DFT results

HSE run on Fe4Ac3BaO12 (Amm2) finished: largest unsigned sphere-projected magnetic moment among iron sites = 3.87 Bohr magnetons, largest unsigned sphere-projected magnetic moment among oxygen sites = 0.12 Bohr magnetons